Computed values

## cubic scandium cobalt germanide (Sc4Co7Ge6) (Im-3m, No. 229)
r2SCAN results
nearest neighbours (Co–Ge): 2.43 Å
nearest neighbours (Sc–Co): 2.76 Å

## monoclinic CsTh2(PO4)3 (C2/c, No. 15), p-type carriers
r2SCAN+SOC results
highest power factor over relaxation time (300 K): 6.0 ×10¹⁰ W/(m K² s)

## TiFePd14 (P4/mmm)
r2SCAN+SOC results
spin magnetisation: 0.26 T

## CoO2 (Pnma)
HSE06 results
sizes of the largest moments within atomic spheres (Co): 0.86 μB
sizes of the largest moments within atomic spheres (O): 0.13 μB

## amorphous aluminum scandium oxynitride (Al0.8Sc0.2O0.83N0.447)
r2SCAN+rVV10 results
remark: a learned potential made the glass
mean Born charge (Al): 2.68 e
mean Born charge (N): -2.43 e
mean Born charge (O): -2.12 e
mean Born charge (Sc): 3.45 e

## D022 TaAl3
r2SCAN results
density of states within about 0.4 eV of the Fermi level: 0.162 states/eV per atom
highest zone-centre vibration of the computed cell: 368.9 cm⁻¹

## rhombohedral magnesium cadmium oxide (MgCdO2) (R-3m, No. 166), point defect Cl_O, at the defect's most favorable μ limit
r2SCAN with HSE06 band edges results
remark: further charges may be stable
formation energy with Fermi level at valence band top (charge 0): 2.78 eV

## chalcopyrite CdGeP2
r2SCAN results
gap slope with pressure: 91.1 meV/GPa
computed gap slope with log volume: -6.75 eV
computed least direct gap slope with log volume: -6.75 eV
hydrostatic bulk modulus: 74.1 GPa
measured: pressure slope of the gap 97 meV/GPa (300 K, absorption)

## monoclinic yttrium copper telluride (Y3CuTe2) (C2/m, No. 12)
r2SCAN+rVV10 results
interband ε2 (0.5 eV): 53
interband ε2 (0.75 eV): 31
interband ε2 (1 eV): 22
interband ε2 (1.25 eV): 13
interband ε2 (1.5 eV): 7.9
interband ε2 (2 eV): 5.6

## monoclinic barium copper nitride (Ba6Cu2N) (P21/c, No. 14)
r2SCAN results
volume: 39.4 Å³/atom

## Sc2SiSe (R-3m)
optB88-vdW results
energy of formation: -1.24 eV/atom

## Mn3Ga4 (C2/m)
r2SCAN results
energy of formation: -0.15 eV/atom

## triclinic copper scandium oxide (Cu14Sc14O37) (P1, No. 1)
r2SCAN results
magnetisation: 0.00 T
spin polarisation at Fermi level: -17 %

## TaW4N5 (Amm2)
r2SCAN results
electron-phonon coupling constant λ: 1.546
electrons' mean free path at 300 K: 1.813 nm

## monoclinic potassium silver gold fluoride (K3Ag2AuF6) (C2/m, No. 12)
HSE06 results
volume: 22.8 Å³/atom

## TaFeSi (Pnma)
r2SCAN results
thermal expansion at 300 K (a): 5.3 ppm/K
thermal expansion at 300 K (b): 11.7 ppm/K
thermal expansion at 300 K (c): 3.7 ppm/K